According to r2SCAN meta-GGA, TiCo$_2$PtSi$_5$ in P3m1 has a unit cell volume of 126.6 Å³ and a number of formula units Z of 1. According to PET-MAD-S 1.6 (machine-learned potential), Au1 F6 Na2 Y1 in #225 has a unit cell volume of 760.0 Å³, a number of atoms in the cell of 40 and a volume per atom of 19.00 Å³. According to r²SCAN+rVV10, Ba$_5$Re$_3$O$_{15}$I in P6$_3$cm has a unit cell volume (Z = 2) of 823.2 Å³. According to HSE06 hybrid DFT, NiZn$_2$ in P$\bar{3}$m1 has a unit cell volume (3 atoms) of 39.35 Å³. According to DFT (PBE), In$_2$AlAs$_3$ in I$\bar{4}$m2 has a unit cell volume (12 atoms) of 328.7 Å³ and a volume per atom of 27.40 Å³. According to PET-MAD-S 1.6 (machine-learned potential), NaBCl$_4$ in Cmcm has a unit cell volume of 574.1 Å³, a number of formula units Z of 4 and a volume per atom of 23.92 Å³. At the DFT (PBE) level, NdPt2 in Fd-3m shows a unit cell volume of 475.7 Å³ and a number of formula units Z of 8. According to DFT (PBEsol), cubic perovskite lead metastannate in Pm$\bar{3}$m has a unit cell volume of 69.15 Å³ and a number of atoms in the cell of 5.